## NaV$_5$Br$_{12}$ (space group P1)
HSE06 hybrid DFT results
largest magnitude of the magnetisation integrated over one V-centred atomic sphere: 2.59 μ_B

## Li6AgF12 (space group R-3)
HSE06 hybrid DFT results
largest magnitude of the magnetisation integrated over one F-centred atomic sphere: 0.16 μ_B

## Ba$_3$ScU$_2$O$_9$ (space group Cm)
HSE06 hybrid DFT results
largest magnitude of the magnetisation integrated over one U-centred atomic sphere: 1.59 μ_B

## Li$_8$InO$_6$ (space group R$\bar{3}$)
HSE06 hybrid DFT results
largest magnitude of the magnetisation integrated over one O-centred atomic sphere: 0.15 μ_B

## ZrSnS$_2$ (space group P6$_3$/mmc)
HSE06 hybrid DFT results
largest magnitude of the magnetisation integrated over one Zr-centred atomic sphere: 0.32 μ_B

## KZnMnBr$_5$ (space group C2/c)
HSE06 hybrid DFT results
largest magnitude of the magnetisation integrated over one Mn-centred atomic sphere: 4.50 μ_B

## scheelite-type HoCrO$_4$
HSE06 hybrid DFT results
remark: 4f moments left out
largest magnitude of the magnetisation integrated over one Cr-centred atomic sphere: 0.80 μ_B

## EuNiAmSbO6 (space group F-43m)
HSE06 hybrid DFT results
largest magnitude of the magnetisation integrated over one Eu-centred atomic sphere: 6.76 μ_B
largest magnitude of the magnetisation integrated over one Am-centred atomic sphere: 5.94 μ_B
largest magnitude of the magnetisation integrated over one Ni-centred atomic sphere: 1.71 μ_B